| Compound | Symmetry | System | Functional | Remark | Result |
|---|---|---|---|---|---|
| MnPt(CN)₃ | #2 | - | r2SCAN | - | highest magnetic moment on any atom 4.02 μB; magnetic polarization J 0.00 T; lowest energy among non-FM spin configurations, referenced to FM -19 meV per magnetic atom |
| KCO2 | Pbam | +4.5% shear strain between [010] and [001] | revPBE | doubtful | reciprocal of the direction-averaged inverse hole effective mass 3.275 m_0 |
| Cd₄Mg₃ZnTe₈ | #119 | - | PBE | - | electron effective mass 0.10 m_0 |
| CmTaO₄ | #15 | - | r2SCAN | - | mass density 10.39 g cm⁻³; energy relative to competing phases -54 meV per atom; cohesive energy 7.27 eV per atom |
| Mg2Si | Fm-3m | -0.8% uniaxial strain along [111] | PBE | - | E(ε) − E(0) 0.523 meV per atom; uniaxial normal stress (compression negative) -0.950 GPa |
| Ca₃Al₂As₄ | #58 | - | r2SCAN+rVV10 | - | volume 23.8 Å³/atom |
| SrSn₂ | #63 | - | r2SCAN+rVV10 | - | magnetization M 0.00 μB per atom |
| NaLi₃Br₄ | #221 | - | PW91 | - | electron effective mass 0.34 m_0 |
| nickel manganite | #74 | - | r2SCAN | - | ΔEf -1.82 eV per atom |
| K₂IF | #123 | - | PBEsol | doubtful: the cell and its end members may not have kept one structure | enthalpy of mixing ΔH_mix from the Fm3̄m end members KI and KF 262.3 meV per atom |
| BaNb₂(CN)₈ | #89 | - | PBEsol | - | mass density 2.97 g cm⁻³; total density of states (TDOS) at EF 0.23 per eV per atom |
| SnPtS₄ | #10 | (100) biaxial strain, ε = -1% | HSE06@PBE | - | theoretical minimum vertical band gap 1.849 eV |